Simulation summary

When YAlCO (P6_3mc, no. 186) (at 300 K) is calculated with r2SCAN, the Λ_median of heat-carrying phonons is 81 nm, the thermal-conductivity-weighted median phonon group velocity is 4.4 km/s and the median phonon scattering time for heat-carrying modes is 15 ps.

We ran r²SCAN+rVV10 on VMo3Se8 (P-6m2, no. 187) (at 300 K) and found that its Λ_median of heat-carrying phonons is 110 nm, its thermal-conductivity-weighted median phonon group velocity is 2.8 km/s and its median phonon scattering time for heat-carrying modes is 26 ps.

We ran r2SCAN on YScO2Te (P2_1/m, no. 11) (at 600 K) and found that its Λ_median of heat-carrying phonons is 12 nm, its thermal-conductivity-weighted median phonon group velocity is 2.6 km/s and its median phonon scattering time for heat-carrying modes is 5.0 ps.

We ran r²SCAN+rVV10 on GeSiSe3 (P-31m, no. 162) (at 300 K) and found that its Λ_median of heat-carrying phonons is 34 nm, its thermal-conductivity-weighted median phonon group velocity is 2.2 km/s and its median phonon scattering time for heat-carrying modes is 15 ps.

When NiTaO4 (I4_1md, no. 109) (at 600 K) is calculated with r²SCAN+U, the Λ_median of heat-carrying phonons is 18 nm, the thermal-conductivity-weighted median phonon group velocity is 2.7 km/s and the median phonon scattering time for heat-carrying modes is 5.5 ps.

When Mg3Se2S (Cc, no. 9) (at 300 K) is calculated with r²SCAN+rVV10, the Λ_median of heat-carrying phonons is 130 nm, the thermal-conductivity-weighted median phonon group velocity is 2.7 km/s and the median phonon scattering time for heat-carrying modes is 45 ps.

We ran r²SCAN+U+rVV10 on Fr3Fe2Cl9 (P6_3/mmc, no. 194) (at 300 K) and found that its Λ_median of heat-carrying phonons is 29 nm, its thermal-conductivity-weighted median phonon group velocity is 1.3 km/s and its median phonon scattering time for heat-carrying modes is 21 ps.

We ran r²SCAN+rVV10 on GeSbTe3 (R-3, no. 148) (at 300 K) and found that its Λ_median of heat-carrying phonons is 33 nm, its thermal-conductivity-weighted median phonon group velocity is 1.5 km/s and its median phonon scattering time for heat-carrying modes is 21 ps.

When PrB2O4Cl (P-1) (at 600 K) is calculated with r2SCAN, the Λ_median of heat-carrying phonons is 2.1 nm, the thermal-conductivity-weighted median phonon group velocity is 3.8 km/s and the median phonon scattering time for heat-carrying modes is 0.55 ps.

When AuGeAs (C2) (at 600 K) is calculated with r2SCAN, the Λ_median of heat-carrying phonons is 84 nm, the thermal-conductivity-weighted median phonon group velocity is 1.9 km/s and the median phonon scattering time for heat-carrying modes is 37 ps.

We ran r2SCAN on Ca2CuO2Cl2 (calcium copper oxychloride) (I4/mmm, no. 139) (at 300 K) and found that its Λ_median of heat-carrying phonons is 5.5 nm, its thermal-conductivity-weighted median phonon group velocity is 3.2 km/s and its median phonon scattering time for heat-carrying modes is 1.8 ps.

We ran r2SCAN on MgTiIrGa (F-43m, no. 216) (at 300 K) and found that its Λ_median of heat-carrying phonons is 8.3 nm, its thermal-conductivity-weighted median phonon group velocity is 2.2 km/s and its median phonon scattering time for heat-carrying modes is 4.2 ps.

When Tl2Ni3Se4 (Fmmm, no. 69) (at 300 K) is calculated with r2SCAN, the Λ_median of heat-carrying phonons is 2.5 nm, the thermal-conductivity-weighted median phonon group velocity is 1.1 km/s and the median phonon scattering time for heat-carrying modes is 2.3 ps.

We ran r2SCAN on Li2GeO3 (Cmc21) (at 600 K) and found that its Λ_median of heat-carrying phonons is 18 nm, its thermal-conductivity-weighted median phonon group velocity is 3.3 km/s and its median phonon scattering time for heat-carrying modes is 5.4 ps.

We ran r²SCAN+rVV10 on IrSbSe4 (C2/m, no. 12) (at 600 K) and found that its Λ_median of heat-carrying phonons is 32 nm, its thermal-conductivity-weighted median phonon group velocity is 2.4 km/s and its median phonon scattering time for heat-carrying modes is 12 ps.

We ran r2SCAN on layered perovskite Li2SrTa2O7 (Cmcm, no. 63) (at 300 K) and found that its Λ_median of heat-carrying phonons is 11 nm, its thermal-conductivity-weighted median phonon group velocity is 2.8 km/s and its median phonon scattering time for heat-carrying modes is 3.9 ps.

We ran r2SCAN on Cu2HfTe2Se (C2/m, no. 12) (at 300 K) and found that its Λ_median of heat-carrying phonons is 63 nm, its thermal-conductivity-weighted median phonon group velocity is 1.7 km/s and its median phonon scattering time for heat-carrying modes is 33 ps.

When rhombohedral yttrium oxychloride (at 600 K) is calculated with r²SCAN+rVV10, the Λ_median of heat-carrying phonons is 21 nm, the thermal-conductivity-weighted median phonon group velocity is 3.1 km/s and the median phonon scattering time for heat-carrying modes is 6.4 ps.

We ran r2SCAN on Tm2Cu(SO4)2(TeO3)2 (P-1, no. 2) (at 600 K) and found that its Λ_median of heat-carrying phonons is 7.4 nm, its thermal-conductivity-weighted median phonon group velocity is 2.3 km/s and its median phonon scattering time for heat-carrying modes is 3.0 ps.

We ran r2SCAN on half-Heusler ThPtSn (at 600 K) and found that its Λ_median of heat-carrying phonons is 8.6 nm, its thermal-conductivity-weighted median phonon group velocity is 1.7 km/s and its median phonon scattering time for heat-carrying modes is 4.9 ps.

When SrRu2O6 (P63/mcm) (at 300 K) is calculated with r2SCAN, the Λ_median of heat-carrying phonons is 25 nm, the thermal-conductivity-weighted median phonon group velocity is 2.6 km/s and the median phonon scattering time for heat-carrying modes is 9.6 ps.

When jacobsite (manganese ferrite) (at 600 K) is calculated with r²SCAN+U, the Λ_median of heat-carrying phonons is 50 nm, the thermal-conductivity-weighted median phonon group velocity is 3.6 km/s and the median phonon scattering time for heat-carrying modes is 12 ps.

We ran r²SCAN+U on BaCo(PO4)2 (R-3, no. 148) (at 300 K) and found that its Λ_median of heat-carrying phonons is 15 nm, its thermal-conductivity-weighted median phonon group velocity is 2.8 km/s and its median phonon scattering time for heat-carrying modes is 5.8 ps.

When CaLaAgTe3 (P2_1/m, no. 11) (at 300 K) is calculated with r²SCAN+rVV10, the Λ_median of heat-carrying phonons is 15 nm, the thermal-conductivity-weighted median phonon group velocity is 1.5 km/s and the median phonon scattering time for heat-carrying modes is 11 ps.